Ca2BiIrO6 (P2_1/c, no. 14) was studied in HSE06, where its maximum absolute local magnetic moment on Ir (atomic-sphere integration) equals 0.90 μ_B and its maximum absolute local magnetic moment on O (atomic-sphere integration) equals 0.12 μ_B.

RbMnICl6 (Cm, no. 8) was studied in HSE06, where its maximum absolute local magnetic moment on Mn (atomic-sphere integration) equals 3.20 μ_B.